DFT results

Compound; Space group; Theory; Conventional cell volume (16 atoms) [Å³]
Fe5Ge2Si; Pbam; DFT-PBE; 185.9